Calculations on TaPt2 in Immm (+1.2% shear strain between [100] and [010]) with DFT-PBEsol yield a lowest optical phonon frequency at Γ (imaginary shown as negative) of 108.9 cm-1.
With DFT-PBEsol, we obtain for RbCdAsF6 in P312 a lowest optical phonon frequency at Γ (imaginary shown as negative) of -46.05 cm-1, a relative permittivity ε_r (electronic contribution, averaged over directions) of 2.365, a directionally averaged long-wavelength refractive index of 1.538 and a n_e − n_o of -0.131.
Calculations on hexagonal Pt₅Sn in P6̄2m, hexagonal with DFT-r2SCAN yield a lowest optical phonon frequency at Γ (imaginary shown as negative) of 39.99 cm-1.
Calculations on tetragonal MoRh₂Al in I4/mmm, tetragonal with MACE-MPA-0 (machine-learned potential) yield a lowest optical phonon frequency at Γ (imaginary shown as negative) of 54.22 cm-1.
Calculations on cubic BaPt₄Cd in F4̄3m, cubic (under biaxial strain of +2% in the (001) plane) with DFT-HSE06 yield a lowest optical phonon frequency at Γ (imaginary shown as negative) of 56.21 cm-1.
Calculations on orthorhombic Al₃GaC₂O₂ in Fmm2, orthorhombic (+1.6% strain along [010], no Poisson relaxation) with DFT-PBEsol yield a lowest optical phonon frequency at Γ (imaginary shown as negative) of 154.9 cm-1.
Calculations on rhombohedral Y₂PdTe in R3̄m, rhombohedral with SevenNet-0 (machine-learned potential) yield a lowest optical phonon frequency at Γ (imaginary shown as negative) of 89.53 cm-1.
Calculations on In4P3As in P3m1 (+2.4% uniaxial strain along [0001], other dimensions held) with GFN1-xTB (tight binding) yield a lowest optical phonon frequency at Γ (imaginary shown as negative) of 32.68 cm-1.